InAlAsSb in Pmm2, +1.2% uniaxial strain along [010]; BEEF-vdW; ΔE vs. the undeformed cell: 0.942 meV/atom; σ (uniaxial, tension positive): 0.816 GPa
Cs₄FeO₄ in P2₁/c; r2SCAN+U; electron occupation of the 5p subshell per cesium atom: 5.9; occupied Cs 5p band center relative to the valence band maximum: -8.44 eV; electron occupation of the 3d subshell per iron atom: 5.8; occupied Fe 3d band center relative to the valence band maximum: -4.61 eV; electron occupation of the 2p subshell per oxygen atom: 5.2; occupied O 2p band center relative to the valence band maximum: -1.79 eV
Tl2CaBr4 in Pbam; r2SCAN+rVV10; bulk modulus B0: 20 GPa
Cs₂TeSe₄ in C2/m; r2SCAN+rVV10; bulk modulus B0: 19 GPa
Sr₃SbAs in Pmmn; r2SCAN+rVV10; formation enthalpy: -1.3 eV atom⁻¹
gallium germanium telluride in C2/m, +2.25% [100] uniaxial strain; LDA (remark: doubtful: differences from other cells or methods may come from unequal k-meshes, smearings or other settings); lowest zone-centre optic mode frequency (negative when imaginary): 39.53 cm^-1
C₁₀H₁₀ClNO₄ in P2₁/m; r2SCAN+rVV10; minimum hydrogen–nitrogen bond distance d_min: 1.02 Å; minimum carbon–hydrogen bond distance d_min: 1.08 Å; minimum hydrogen–oxygen bond distance d_min: 1.19 Å; minimum carbon–oxygen bond distance d_min: 1.25 Å; minimum C–C interatomic distance: 1.34 Å; minimum carbon–chlorine bond distance d_min: 1.74 Å
TaCu₃Po₄ in P4̄3m; r2SCANh; theoretical E_gap: 1.5 eV